{"formula": "amorphous Ta₂O₅-doped HfO₂ (21.2 mol% Ta₂O₅)", "xc": "r²SCAN+rVV10", "remark": "a learned potential made the glass", "S_vib at T = 300 K [k_B per atom]": 2.42, "zero-point energy [meV atom⁻¹]": 69.6}
{"formula": "Rh₂CuGa", "sg": "Fm3̄m", "xc": "r2SCAN meta-GGA", "lowest optical-branch frequency at the BZ center (negative for an imaginary mode) [cm-1]": 176.0, "isotropically averaged linear thermal expansion coefficient (TEC) at 300 K [ppm/°C]": 10.12, "mode-averaged Grüneisen parameter at T = 300 K": 2.142, "heat capacity at constant pressure (300 K) [J/(mol K)]": 97.88, "third-law entropy at 298.15 K [J/(mol K)]": 129.80}